DFT results

DFT-r2SCAN run on Ca2GeZn3 (space group Pmc2_1), (110) facet, 11.4 Å thick layer finished: density of states within about 0.2 eV of the Fermi energy = 0.414 states/eV per atom
HISS run on BaPtSr (space group I4mm) finished: density of states within about 0.2 eV of the Fermi energy = 0.449 states/eV per atom
MS0 run on C3PV6 (space group R3) finished: density of states within about 0.2 eV of the Fermi energy = 0.624 states/eV per atom
DFT (LDA) run on Sc2SnP (space group R-3m) finished: density of states within about 0.2 eV of the Fermi energy = 0.353 states/eV per atom, mean Fermi speed = 5.082 10⁵ m/s
DFT-r2SCAN run on V2RhPt3 (space group Pmm2) finished: density of states within about 0.2 eV of the Fermi energy = 0.736 states/eV per atom
rev-vdW-DF2 run on NbSeSi (space group P4/nmm) finished: density of states within about 0.2 eV of the Fermi energy = 0.455 states/eV per atom, Hill shear modulus = 41.77 GPa, polycrystalline Young's modulus (Hill) = 103.1 GPa, elastic stiffness c11 = 229.1 GPa, elastic stiffness c12 = 60.61 GPa, elastic stiffness c13 = 28.77 GPa
r2SCAN+SOC run on GeOsSc (space group P-62m), (10-10) facet, 6.0 Å thick layer finished: density of states within about 0.2 eV of the Fermi energy = 0.787 states/eV per atom
LDA (VWN) run on Sc3ZrCu2 (space group P4/mmm), +2.4% biaxial strain in the (001) plane, other dimensions held finished: density of states within about 0.2 eV of the Fermi energy = 0.997 states/eV per atom
DFT-PBEsol run on BPd2 (space group Pnnm), +2% [001] uniaxial strain, lateral dimensions fixed finished: density of states within about 0.2 eV of the Fermi energy = 0.279 states/eV per atom, strain energy = 3.971 meV/atom, uniaxial stress (tension positive) = 5.059 GPa
N12-SX run on AuGeLaZn2 (space group Imm2) finished: density of states within about 0.2 eV of the Fermi energy = 0.275 states/eV per atom
r2SCAN+D3(BJ) run on Nb5Se2 (space group I4/mmm), constrained to the Nb5Te2 lattice finished: density of states within about 0.2 eV of the Fermi energy = 0.830 states/eV per atom
DFT-r2SCAN run on Hf3IrAu2Al3 (space group P-62m), at 8 GPa finished: density of states within about 0.2 eV of the Fermi energy = 0.415 states/eV per atom
DFT-PBEsol run on AuBa4Rh2Zn (space group P-6m2), (11-20) facet, 9.0 Å thick layer finished: density of states within about 0.2 eV of the Fermi energy = 0.658 states/eV per atom
WC run on F6NbZn (space group P312) finished: density of states within about 0.2 eV of the Fermi energy = 1.508 states/eV per atom
r2SCAN+SOC run on Ag5AlZn4 (space group P4/mmm) finished: density of states within about 0.2 eV of the Fermi energy = 0.224 states/eV per atom
optB88-vdW run on fluorite-type PtSn2 (space group Fm-3m), +2% equibiaxial strain in (111) finished: density of states within about 0.2 eV of the Fermi energy = 0.416 states/eV per atom, mean Fermi speed = 8.318 10⁵ m/s, strain energy = 5.158 meV/atom, half-trace of the in-plane stress tensor (compression negative) = 1.601 GPa
DFT-r2SCAN run on ordered Cd0.2Hg0.8Se0.4Te0.6 (space group C2/m) finished: density of states within about 0.2 eV of the Fermi energy = 0.445 states/eV per atom
DFT-r2SCAN run on CoNiRu2 (space group R-3m), (11-20) facet, 7.8 Å thick layer finished: density of states within about 0.2 eV of the Fermi energy = 1.142 states/eV per atom, spin polarization P close to the Fermi level = -9.70 %, maximum local spin moment = 1.988 Bohr magnetons
AM05 run on AlRu4Ta3 (space group Cmmm) finished: density of states within about 0.2 eV of the Fermi energy = 0.790 states/eV per atom
DFT-HSE06 run on BaAu2 (space group P6/mmm) finished: density of states within about 0.2 eV of the Fermi energy = 0.269 states/eV per atom
SCAN run on InMn3Zr2 (space group R-3m), external pressure of 5 GPa finished: density of states within about 0.2 eV of the Fermi energy = 0.848 states/eV per atom
DFT-HSE06 run on MoNb2NiTi2 (space group P4mm), +1.5% equibiaxial strain in (110) finished: density of states within about 0.2 eV of the Fermi energy = 0.761 states/eV per atom
DFT-PBEsol run on ordered Ba0.5Sr0.5PdP (space group P-3m1), (11-20) facet, 6.2 Å thick layer finished: density of states within about 0.2 eV of the Fermi energy = 0.901 states/eV per atom
GFN1-xTB (tight binding) run on Pt2S2Se4Ti (space group P3m1), external pressure of 1 GPa (remark: doubtful: it relaxed to a cell whose proportions differ from the given one's by over 8%) finished: density of states within about 0.2 eV of the Fermi energy = 1.095 states/eV per atom
rev-vdW-DF2 run on AlCaPt (space group P4/nmm) finished: density of states within about 0.2 eV of the Fermi energy = 0.525 states/eV per atom
DFT-HSE06 run on AuLuSi (space group P-6m2), +2.25% [0001] uniaxial strain, lateral dimensions fixed finished: density of states within about 0.2 eV of the Fermi energy = 0.207 states/eV per atom
LAK run on NbO2 (space group Fmm2) finished: density of states within about 0.2 eV of the Fermi energy = 0.454 states/eV per atom, mean Fermi speed = 2.926 10⁵ m/s
DFT-PBEsol run on LuSi (space group Cmcm), constrained to the ScSi lattice finished: density of states within about 0.2 eV of the Fermi energy = 0.442 states/eV per atom, mean Fermi speed = 5.054 10⁵ m/s, direction-averaged ωp = 4.348 eV, orientationally averaged ρλ figure of merit = 14.51 10⁻¹⁶ Ω m²
DFT-HSE06 run on CoFeP2Sr (space group I-4m2) finished: density of states within about 0.2 eV of the Fermi energy = 0.254 states/eV per atom, Hill shear modulus = 70.91 GPa, polycrystalline Young's modulus (Hill) = 173.3 GPa, elastic stiffness c11 = 265.4 GPa, elastic stiffness c12 = 54.75 GPa, elastic stiffness c13 = 58.30 GPa
vdW-DF2 run on Sr2Ir2InSi (space group P4mm) finished: density of states within about 0.2 eV of the Fermi energy = 0.563 states/eV per atom
DFT-PBEsol run on Al5Co2Ni2Ru (space group Cm), (11-20) facet, 8.1 Å thick layer finished: density of states within about 0.2 eV of the Fermi energy = 0.552 states/eV per atom, maximum local spin moment = 0.000 Bohr magnetons
r2SCAN+rVV10 run on Ni2PdSn4 (space group C2/m) finished: density of states within about 0.2 eV of the Fermi energy = 0.355 states/eV per atom